Simulation summary

When Ti2ZnGa (space group Fm-3m, No. 225) is calculated with r2SCAN, the net moment per formula unit is 0.8 μB.
We ran revPBE on CrCdSTe (space group P3m1, No. 156) (remark: another spin order may be lower) and found that its net moment per formula unit is 3.51 μB.
We ran r²SCAN+SOC on Ti2MoCo (space group P4/mmm, No. 123) and found that its net moment per formula unit is 0.47 μB.
When LiZnGaN2 (space group P-4m2, No. 115) is calculated with HSE06, the net moment per formula unit is 0.00 μB.
We ran r²SCAN+rVV10 on Tl2ZnSnTe4 (space group I-42m) and found that its net moment per formula unit is 0.00 μB.
We ran r2SCAN on Ca2CuSi (space group P21/m, No. 11) and found that its net moment per formula unit is 0.31 μB.
When ScHfRuCo (space group P4mm, No. 99) is calculated with AM05, the net moment per formula unit is 0.18 μB.
When BaCo2ThO6 (space group P21/m, No. 11) is calculated with r²SCAN+U, the net moment per formula unit is 0.00 μB.
We ran r2SCAN on KTl3MnV2TeO12 (space group P1, No. 1) and found that its net moment per formula unit is 0.00 μB.
When Mg4La2NdPd4 (space group Immm, No. 71) is calculated with SOGGA (remark: another spin order may be lower), the net moment per formula unit is 3.70 μB.
We ran r²SCAN+rVV10 on Tl2BiSbO4 (space group C2, No. 5) and found that its net moment per formula unit is 0.00 μB.
We ran r²SCAN+U on HfGeVO6 (space group P42nm, No. 102) and found that its net moment per formula unit is 0.00 μB.